DFT results

PBEsol+DMFT gives epsilon-Co$_{3}$N (+1.5% [0001] uniaxial strain, lateral dimensions fixed) a γ of 46.36 mJ/(mol K²). PBEsol+DMFT gives TaFe$_{3}$ in Pm$\bar{3}$m a γ of 36.968 mJ/(mol K²). PBEsol+DMFT gives Cr12Sn3Si in Fm-3 a γ of 35.68 mJ/(mol K²). PBEsol+DMFT predicts that VTi$_{2}$ in Fd$\bar{3}$m has a γ of 39.75 mJ/(mol K²). PBEsol+DMFT predicts that PtCo$_{3}$Si$_{2}$ in Pmc2$_{1}$ has a γ of 26.370 mJ/(mol K²). PBEsol+DMFT predicts that In$_{3}$Ag$_{2}$Co$_{2}$Sb$_{3}$ in P3m1 (-3.6% uniaxial strain parallel to [1$\bar{1}$00]) has a γ of 14.94 mJ/(mol K²). PBEsol+DMFT gives TaTiFe$_{4}$ in F$\bar{4}$3m (with the lattice vectors of HfTiFe$_{4}$) a γ of 64.50 mJ/(mol K²). PBEsol+DMFT gives La$_{2}$Rh$_{2}$SiGeN$_{2}$ in Imma (at p = 2.5 GPa) a γ of 6.128 mJ/(mol K²). PBEsol+DMFT gives Ir$_{3}$Co$_{4}$ in Immm (at p = 9 GPa) a γ of 49.588 mJ/(mol K²). PBEsol+DMFT gives CsFeSb in P4/nmm (at p = 2 GPa) a γ of 16.542 mJ/(mol K²). PBEsol+DMFT predicts that YMn₃Al₉ in #12 has a γ of 35.69 mJ/(mol K²). PBEsol+DMFT gives Fe$_{2}$WMoS$_{8}$ in Imm2 a γ of 47.99 mJ/(mol K²). PBEsol+DMFT gives HfTiGe4 in Amm2 a γ of 5.544 mJ/(mol K²). PBEsol+DMFT gives RuCd$_{2}$ in P4/mmm a γ of 12.342 mJ/(mol K²). PBEsol+DMFT predicts that NbGe$_{7}$C$_{8}$ in P3m1 has a γ of 8.98 mJ/(mol K²). PBEsol+DMFT gives Mg$_{2}$ZrTi (110) in P4mm (4.2 Å thin film) a γ of 12.008 mJ/(mol K²). PBEsol+DMFT gives AlCo$_{2}$Cu$_{5}$ in C2/m a γ of 40.728 mJ/(mol K²). PBEsol+DMFT predicts that TiNbIr$_{2}$SiGe in P3m1 (superlattice with 1/1 periodicity) has a γ of 8.946 mJ/(mol K²). PBEsol+DMFT gives TiNiAl3 in P3m1 a γ of 10.970 mJ/(mol K²). PBEsol+DMFT predicts that Ru7Al in Fm-3m has a γ of 26.992 mJ/(mol K²). PBEsol+DMFT gives Pt$_{3}$Ni$_{2}$Au (110) in P4/mmm (5.8 Å thin film) a γ of 60.00 mJ/(mol K²). PBEsol+DMFT predicts that ScNb$_{2}$Si$_{2}$ in P4/mbm has a γ of 5.355 mJ/(mol K²). PBEsol+DMFT gives TiIrCoAl in F$\bar{4}$3m a γ of 21.696 mJ/(mol K²). PBEsol+DMFT predicts that Zr$_{3}$NbTi$_{2}$Ge$_{4}$ in Amm2 (biaxial ε$_{∥}$ = -1.6%, (100) plane) has a γ of 22.68 mJ/(mol K²).